First-principles data

HSE06 run on cubic CsRbO (F-43m, no. 216) finished: unit cell volume (Z = 4) = 343.1 Å³
r²SCAN run on monoclinic In3GaAlAsSb4 (Pm, no. 6) finished: unit cell volume = 630.3 Å³, number of atoms in the cell = 20
PBE run on orthorhombic Sr2CuO3 (distrontium cuprate) (Immm, no. 71) finished: unit cell volume (12 atoms) = 178.4 Å³
MACE-MPA-0 (machine-learned potential) run on titanite-type CaAlTaO5 finished: unit cell volume (32 atoms) = 418.5 Å³
r²SCAN run on MgGeSb2 (I-42d) finished: unit cell volume = 502.2 Å³, number of formula units Z = 4
revPBE+D3(BJ) run on trigonal CaAl2Ge2 (P-3m1, no. 164) finished: unit cell volume = 102.8 Å³, number of formula units Z = 1
r²SCAN run on Ba2LaRhO6 (Fm-3m) finished: unit cell volume (Z = 4) = 626.3 Å³, volume per atom = 15.66 Å³
PBEsol run on cubic VW (Pm-3m, no. 221) finished: unit cell volume (Z = 1) = 28.32 Å³
PET-OMAD-S (machine-learned potential) run on rhombohedral CuAlSe2 (copper aluminum diselenide) (R3m, no. 160) finished: unit cell volume (hexagonal axes) = 257.1 Å³, number of atoms in the cell = 12
PBEsol run on CaHfO2 (R3m) finished: unit cell volume (hexagonal axes) = 203.5 Å³, number of atoms in the cell = 12, volume per atom = 16.96 Å³
r²SCAN run on rhombohedral Na7Nb8O24 (R3, no. 146) finished: unit cell volume (hexagonal axes, 117 atoms) = 1439 Å³
PBEsol run on LuYO3 (C2/m) finished: unit cell volume (20 atoms) = 258.3 Å³
PBE run on cubic CsGeCl3 (Pm-3m) finished: unit cell volume (Z = 1) = 152.2 Å³
HSE06 run on tetragonal Ba4AsP (P4/mmm, no. 123) finished: unit cell volume = 233.2 Å³, number of formula units Z = 1, volume per atom = 38.87 Å³
Stillinger-Weber (force field) run on trigonal Cd4Zn2S5Te (P3m1, no. 156) finished: unit cell volume = 294.2 Å³, number of formula units Z = 1, volume per atom = 24.51 Å³
MACE-MPA-0 (machine-learned potential) run on cubic ScNiP (F-43m, no. 216) finished: unit cell volume = 180.2 Å³, number of atoms in the cell = 12
MACE-MPA-0+D3(BJ) (machine-learned potential) run on BeMg3O4 (P3m1) finished: unit cell volume = 86.31 Å³, number of atoms in the cell = 8
LDA run on alpha-quartz GeO2 (P3121) finished: unit cell volume (9 atoms) = 111.5 Å³
SG4 run on Ta3Mo3Pt2 (R32) finished: unit cell volume (hexagonal axes, Z = 3) = 386.3 Å³, volume per atom = 16.10 Å³
r²SCAN run on tetragonal Co3Pt (I4/mmm, no. 139) finished: unit cell volume (8 atoms) = 97.20 Å³
PBE0 run on tetragonal TiAu2 (I4/mmm, no. 139) finished: unit cell volume (6 atoms) = 101.6 Å³, volume per atom = 16.93 Å³
GFN1-xTB (tight binding) run on monoclinic Al4GaP4Sb (Cm, no. 8) finished: unit cell volume = 443.4 Å³, number of formula units Z = 2
HSE06 run on tetragonal Ca4BiS2I (I4/mmm, no. 139) finished: unit cell volume (16 atoms) = 463.8 Å³, volume per atom = 28.99 Å³
r²SCAN run on monoclinic Li2Nb2N3F3 (C2, no. 5) finished: unit cell volume (20 atoms) = 233.7 Å³, volume per atom = 11.69 Å³